Calculated properties

## GeAs2O7 (P6_3/m, #176), at the lattice parameters of SiAs2O7
HSE06+BSE results
binding energy of the lowest zero-momentum exciton: 0.666 eV
index of refraction n at a wavelength of 589 nm accounting for electron-hole attraction: 1.829

## Sr2SiO4 (P2_1/m, #11), at 4 GPa
G0W0+BSE results
binding energy of the lowest zero-momentum exciton: 0.859 eV
spectral position of the lowest-energy bright exciton: 6.519 eV
index of refraction n at a wavelength of 589 nm accounting for electron-hole attraction: 1.760
experiment: Sr2SiO4 (phase not stated) at ambient pressure: refractive index = 1.7275 (at 589 nm, least principal value)